At the HSE06 hybrid DFT level, Sb-site N in wurtzite aluminum antimonide shows a (1-/0) acceptor level above the valence band of 1.34 eV and a (1-/0) acceptor level below the conduction band of 0.29 eV.

At the r2SCAN meta-GGA level, ordered Sr0.5Ca0.5CO3 in Pmc2_1, No. 26 shows an energy offset between the first and second valence bands of 0.00 eV.

At the r2SCAN meta-GGA level, RhSbZr in F-43m, No. 216 shows an energy above the convex hull of 0.0 meV/atom, an E_coh of 5.70 eV/atom, a density ρ of 8.41 g/cc and an E_form (SOC) of -1.134 eV/atom.

According to r2SCAN meta-GGA, AlCuPt6 in P4/mmm, No. 123 has a ρ × λ (worst axis) of 6.94 ×10⁻¹⁶ Ω m².

According to r2SCAN meta-GGA, Fe2NiZr3 in I4/mmm, No. 139 has a DOS within ~0.4 eV of EF of 0.827 states/eV per atom, a spin polarization near EF of -10.54 % and a largest atomic spin magnetic moment of 1.696 μB.

According to BEEF-vdW, AuPd3Y2 in P4mm, No. 99 (+1.5% [100] uniaxial strain) (remark: doubtful) has a DOS within ~0.2 eV of EF of 0.425 states/eV per atom.

According to r²SCAN+rVV10, C20H32O6 in C2, No. 5 has an electron density-of-states effective mass of 5.1 mₑ, a 300 K effective density of conduction-band states NC of 2.9e+20 cm^-3, an energy offset of the second conduction band from the first of 0.11 eV, a hole mass of 12 mₑ, a hole density-of-states effective mass of 10 mₑ and a valence-band effective DOS at 300 K of 8.1e+20 cm^-3.

According to r2SCAN meta-GGA, GaHfZr in P6_3/mmc, No. 194 has a mean atomic volume of 20 Å³/atom.